Computed values

Formula  System  Theory  Remark  Highest stable charge [e]  Lowest stable charge [e]
4H-carborundum  pair made of a vacancy on the carbon sublattice and carbon-site nitrogen  HSE06  shallow levels aren't counted  3  -1
m-hafnium(IV) oxide  pair made of hafnium-site indium and oxygen-site fluorine  HSE06  shallow levels aren't counted  1  -2